Calculated properties

r2SCAN run on CuYSi3 (No. 10) finished: conventional cell volume = 169.5 Å³, number of atoms in the cell = 10
r2SCAN run on CeAuCd (P-62m) finished: conventional cell volume = 221.1 Å³, number of formula units Z = 3